crystal  symmetry  method  M_tot (monolayer) [μB per formula unit]  layer height h from lowest to highest nucleus [Å]  lattice strain on going from bulk to free-standing monolayer [%]  basal spacing of the crystal [Å]  minimum interlayer atom–atom distance [Å]
TiV3Te8  R-3m, No. 166  r2SCAN+rVV10  4.19  3.46  0.0  6.94  4.07